* cubic NaAgSi (sodium silver silicide) (F-43m): r2SCAN crystallographic density D_x 4.25 g/cm³, E_hull (compound itself excluded from the hull) 411 meV atom⁻¹, atomisation energy per atom 2.52 eV atom⁻¹, electronic density of states at the Fermi level N(E_F) 0.53 per eV per atom
* YBeB4 (Cmmm): r2SCAN crystallographic density D_x 4.13 g/cm³, E_hull (compound itself excluded from the hull) 78 meV atom⁻¹, atomisation energy per atom 5.92 eV atom⁻¹, electronic density of states at the Fermi level N(E_F) 0.11 per eV per atom
* rhombohedral Mn3Rh4As (manganese rhodium arsenide) (R-3m): r2SCAN+rVV10 crystallographic density D_x 9.78 g/cm³, E_hull (compound itself excluded from the hull) -7 meV atom⁻¹, atomisation energy per atom 5.09 eV atom⁻¹, electronic density of states at the Fermi level N(E_F) 0.19 per eV per atom
* NaBH4 (F-43m): PBE crystallographic density D_x 0.99 g/cm³, E_hull (compound itself excluded from the hull) 17 meV atom⁻¹, atomisation energy per atom 3.04 eV atom⁻¹ [experiment: NaBH4 (Fm-3m): density = 1.08 g/cm³]
* tetragonal Co2Be intermetallic (I4/mcm): PBE crystallographic density D_x 7.37 g/cm³, E_hull (compound itself excluded from the hull) 68 meV atom⁻¹, atomisation energy per atom 4.72 eV atom⁻¹, electronic density of states at the Fermi level N(E_F) 1.02 per eV per atom
* monoclinic lithium hafnate (C2/m): PBE crystallographic density D_x 6.38 g/cm³, E_hull (compound itself excluded from the hull) 32 meV atom⁻¹, atomisation energy per atom 5.91 eV atom⁻¹ [experiment: Li2HfO3 (Cc): density = 6.54 g/cm³ (directly measured, not X-ray density)]
* rhombohedral CsMnF4 (cesium manganese fluoride) (R-3): PBE crystallographic density D_x 3.52 g/cm³, E_hull (compound itself excluded from the hull) 44 meV atom⁻¹, atomisation energy per atom 4.15 eV atom⁻¹
* WReO4 (P21): r2SCAN crystallographic density D_x 10.97 g/cm³, E_hull (compound itself excluded from the hull) 98 meV atom⁻¹, atomisation energy per atom 6.33 eV atom⁻¹, electronic density of states at the Fermi level N(E_F) 0.18 per eV per atom
* YRhIr (Cmcm), no spin: r2SCAN crystallographic density D_x 12.01 g/cm³, atomisation energy per atom 6.37 eV atom⁻¹, electronic density of states at the Fermi level N(E_F) 0.32 per eV per atom
* hexagonal CaNi3B2 (calcium nickel boride) (P6/mmm): r2SCAN crystallographic density D_x 6.03 g/cm³, atomisation energy per atom 5.09 eV atom⁻¹, electronic density of states at the Fermi level N(E_F) 0.42 per eV per atom
* cubic YScFe4 intermetallic (F-43m): PBE crystallographic density D_x 6.59 g/cm³, E_hull (compound itself excluded from the hull) 14 meV atom⁻¹, atomisation energy per atom 4.82 eV atom⁻¹, electronic density of states at the Fermi level N(E_F) 0.95 per eV per atom
* Sc3CBi (Pm-3m): PBE crystallographic density D_x 6.17 g/cm³, E_hull (compound itself excluded from the hull) -107 meV atom⁻¹, atomisation energy per atom 5.22 eV atom⁻¹, electronic density of states at the Fermi level N(E_F) 0.69 per eV per atom